Calculated properties

| formula | space group | system | method | harmonic heat capacity at 298 K by r2SCAN [J/(mol K)] |
|---|---|---|---|---|
| NaSr3SbO6 | R-3c | element: Sb | r2SCAN, harmonic, at constant volume | 227 |
| LiPt2Cu | R-3m | - | r2SCAN, harmonic, at constant volume | 91.6 |
| Mg5N2TeCl2 | No. 139 | - | r2SCAN+rVV10, harmonic, at constant volume | 212 |
| WBeN2 | No. 186 | element: Be | r2SCAN, harmonic, at constant volume | 62.8 |
| VScGeH | No. 139 | - | r2SCAN, harmonic, at constant volume | 72.8 |
| BC2P | No. 122 | - | r2SCAN, harmonic, at constant volume | 42.8 |
| La2IO6Cl | P21212 | element: I | r2SCAN, harmonic, at constant volume | 197 |
| Au2LaSi2 | No. 139 | element: Au | r2SCAN, harmonic, at constant volume | 117.0 |